Computed values

1. Y₂IrSi (#38): r²SCAN C11 134 GPa, C12 92.5 GPa, C13 95.6 GPa, C22 124 GPa, C23 66.5 GPa, C33 135 GPa
2. Y4CoPd3 (Pmm2): r²SCAN C44 36.9 GPa, C55 26.2 GPa, C66 37.5 GPa
3. Zr₃S (#63): r²SCAN C44 56.9 GPa, C55 77.7 GPa, C66 63.1 GPa
4. Sc₅Co₄Rh (#123): r²SCAN C11 212 GPa, C12 60.0 GPa, C13 55.2 GPa, C33 216 GPa, C44 56.4 GPa, C66 69.2 GPa
5. Ti₂VS₆ (#2): r2SCAN+rVV10 C44 42.2 GPa, C55 30.1 GPa, C66 29.6 GPa, C14 -6.6 GPa, C15 8.8 GPa, C16 -6.8 GPa
6. WC-type niobium mononitride: r²SCAN C11 601 GPa, C12 217 GPa, C13 138 GPa, C33 810 GPa, C44 226 GPa
7. Rb₄H₄Te₂O₁₀·10H₂O (#2): r²SCAN C24 -3.7 GPa, C25 -2.4 GPa, C26 -1.3 GPa, C34 -1.2 GPa, C35 -1.4 GPa, C36 -0.5 GPa
8. SrCu4BiP2 (P4/mmm): r²SCAN C11 144 GPa, C12 18.7 GPa, C13 54.3 GPa, C33 90.4 GPa, C44 38.1 GPa, C66 22.4 GPa